Computed values

Compound  Symmetry  Functional  ε1 at 633 nm  Imaginary part of the dielectric constant at a wavelength of 633 nm
Au2Bi5Sr4  P2/m  r2SCAN+rVV10  -5.1  12
Ge3MgPt4Sr2  P-4m2  r²SCAN  -7.0  11